| compound | symmetry | case | method | result |
|---|---|---|---|---|
| ZnBeTe2 | Pmn21 | Mn on Zn's site, in the growth that favours it most | r2SCAN+rVV10 with HSE06 band edges | defect formation energy of the -1 charge state for E_F at the valence band edge 2.65 eV; defect formation energy of the -2 charge state for E_F at the valence band edge 5.96 eV |
| cubic CsK2Sb | - | Sb vacancy, Δμ at the growth limit of lowest defect ΔH_f | r2SCAN+rVV10 with HSE06 band edges | defect formation energy of the +3 charge state for E_F at the valence band edge -0.13 eV; defect formation energy of the +2 charge state for E_F at the valence band edge -0.50 eV; defect formation energy of the +1 charge state for E_F at the valence band edge 0.05 eV; defect formation energy of the 0 charge state for E_F at the valence band edge 1.81 eV |